| crystal | symmetry | functional | result |
|---|---|---|---|
| Th₂CN | I4₁/amd | r2SCAN meta-GGA | volume of the unit cell (16 atoms) 294.4 Å³; volume per atom 18.40 Å³ |
| Ti₂CN | Cmmm | GGA-PBEsol | volume of the unit cell (Z = 6) 230.8 Å³; volume per atom 9.618 Å³ |
| Ga₂AlAs₃ | Cmc2₁ | PET-MAD-S 1.6+D3(BJ) (machine-learned potential) | volume of the unit cell (Z = 4) 540.5 Å³; volume per atom 22.52 Å³ |
| AgAl₃ | P4/mmm | GGA-PBE | volume of the unit cell (Z = 1) 67.12 Å³; volume per atom 16.78 Å³ |